Calculated properties

According to r2SCAN with HSE06 band edges, Cl on O's site in Tm4O4(BO3)Cl (space group P21/c) (site 4e at 0.18 0.12 0.28, in the growth that favours it most) has a formation energy with Fermi level at valence band top (charge +1) of -1.77 eV, a formation energy with Fermi level at valence band top (charge 0) of 3.81 eV and a formation energy with Fermi level at valence band top (charge -1) of 9.56 eV.
According to HSE06 + SOC, p-type conduction in tetragonal Bi$_2$O$_2$S (space group I4/mmm) has a Seebeck coefficient at 900 K (doping 1e+18 per cm³) of 829 μV/K, a Seebeck coefficient at 900 K (doping 1e+19 per cm³) of 656 μV/K, a Seebeck coefficient at 900 K (doping 1e+20 per cm³) of 458 μV/K and a Seebeck coefficient at 900 K (doping 1e+21 per cm³) of 257 μV/K.
According to r2SCAN+rVV10, orthorhombic RbTiBr$_5$ (space group Imm2) has an energy above hull of 120 meV/atom, a cohesive energy of 3.34 eV/atom and a density of 3.10 g/cm³.
According to PBEsol+D4, tetragonal Al$_2$NP (space group P-4m2) has a hole mass (harmonic mean over directions) of 0.477 m_e, a shear modulus (Hill average) of 62.05 GPa, a Young's modulus (Hill average) of 160.8 GPa, an elastic constant C11 of 237.0 GPa and an elastic constant C12 of 81.45 GPa.
According to r2SCAN+rVV10, tetragonal Ba$_2$IBrF$_2$ (space group P4mm) has an energy above hull of 9 meV/atom, a cohesive energy of 4.87 eV/atom, a density of 5.33 g/cm³ and a formation energy with spin-orbit coupling of -3.343 eV/atom.
At the r2SCAN+U level, tetragonal CaFeSi$_4$O$_{10}$ (space group P4/ncc) shows a magnetic moment of 0.25 μB/atom.
According to r2SCAN+rVV10, titanium dioxide (100) [P4$_2$/mnm] with a CaF2-type nickel disilicide (111) overlayer, fit 4 (remark: this method failed a lab check: work of separation) has a work of separation of 1.08 J/m².
At the r2SCAN with HSE06 band edges level, antimony-site oxygen in cubic YPtSb (space group F-43m) (in the growth environment that most promotes this defect) shows a formation energy with Fermi level at valence band top (charge +1) of 4.49 eV, a formation energy with Fermi level at valence band top (charge 0) of 4.09 eV, a formation energy with Fermi level at valence band top (charge -1) of 4.32 eV, a formation energy with Fermi level at valence band top (charge -2) of 5.17 eV and a formation energy with Fermi level at valence band top (charge -3) of 6.27 eV.
According to GGA-PBEsol, tetragonal PrScSb (space group I4/mmm) (remark: doubtful) has a lattice constant c of 16.48 Å.
According to r²SCAN, BaNb2O3(AsO4)2 (space group R-3m) has a bulk modulus of 81 GPa.
According to HSE, BaTeS3 (space group Pnma) has a calculated least direct gap of 2.91 eV.
At the r2SCAN+D4 level, hexagonal LaOs$_2$ (space group P6$_3$/mmc) shows a formation energy of -0.06 eV/atom.
According to r²SCAN, orthorhombic Ti$_3$VC$_3$ (space group Cmcm) has an elastic constant (C11) of 430 GPa, an elastic constant (C12) of 129 GPa, an elastic constant (C13) of 114 GPa, an elastic constant (C22) of 398 GPa, an elastic constant (C23) of 78.1 GPa and an elastic constant (C33) of 460 GPa.
According to HSE06 + SOC, rhombohedral Au$_4$SnP$_{10}$ (space group R3m) has a undoped conductivity over relaxation time (a, 300 K) of 7.6 ×10¹⁸ per Ω m s, a undoped conductivity over relaxation time (a, 600 K) of 8.4 ×10¹⁸ per Ω m s, a undoped conductivity over relaxation time (a, 900 K) of 9.7 ×10¹⁸ per Ω m s, a undoped conductivity over relaxation time (c, 300 K) of 6.6 ×10¹⁸ per Ω m s, a undoped conductivity over relaxation time (c, 600 K) of 7.4 ×10¹⁸ per Ω m s and a undoped conductivity over relaxation time (c, 900 K) of 8.7 ×10¹⁸ per Ω m s.
According to r²SCAN, the (001) surface plane of orthorhombic HfVMo (space group Imma) has a work function of 3.74 eV.
According to r²SCAN, tetragonal K$_5$V$_3$O$_{10}$ (space group P4$_1$2$_1$2) has an energy above hull of 0.0 meV/atom, a cohesive energy of 5.09 eV/atom and a density of 2.72 g/cm³.
According to r2SCAN with HSE06 band edges, a strontium antisite on the zinc site in monoclinic SrZn$_2$(AsO$_4$)$_2$ (space group P2$_1$/c) (reduced coordinates (0.43, 0.07, 0.72), position 4e) (remark: further charges may be stable) has a zero phonon line (electron capture at charge +1) of 3.92 eV, a relaxation energy (electron capture at charge +1) of 1.35 eV, a mean phonon energy (electron capture at charge +1) of 56 meV, a lower bound on the Huang Rhys factor (electron capture at charge +1) of 24.0, a classical barrier to nonradiative capture (electron capture at charge +1) of 1.22 eV and an emission peak if radiative (electron capture at charge +1) of 2.57 eV.
At the r2SCAN+U shifted to the HSE06 gap level, NaFe3Al6Si6O21(BO3)3F (space group R3m) shows an onset of direct absorption at 1 per μm of 4.11 eV, a calculated onset above band gap of 0.24 eV, an onset of direct absorption at 10 per μm of 4.25 eV, a direct absorption at 589 nm of 0.00 per μm and an efficiency of an ideal solar cell 0.5 μm thick by direct absorption of 0.0 %.
At the r²SCAN level, La8IrAg2 (space group C2/m) shows a states at the Fermi level of 0.96 per eV per atom.
According to HSE, the (001) surface plane of orthorhombic HfPtPd$_2$ (space group Cmcm) (film thickness 4.6 Å) has a density of states within about 0.2 eV of the Fermi level of 0.295 states/eV per atom.
At the HSE level, potassium-site barium in monoclinic KAgHfTe$_2$Se (space group P2$_1$/m) shows a transition level above valence band (+1/0) of 0.59 eV and a transition level below conduction band (+1/0) of 0.03 eV.
At the r²SCAN level, monoclinic La$_4$Ga$_2$Sn$_5$ (space group P2/m) shows a calculated band gap of 0.00 eV.
At the r2SCAN+rVV10 level, KZn(CO3)F (space group P-6c2, #188) shows a shear modulus of 23 GPa and a Young's modulus of 61 GPa.
At the r²SCAN level, rhombohedral Y$_4$MgIn$_2$ (space group R-3m) shows a mean Bader basin volume (Y) of 21.8 Å³, a mean Bader basin volume (Mg) of 16.6 Å³ and a mean Bader basin volume (In) of 49.4 Å³.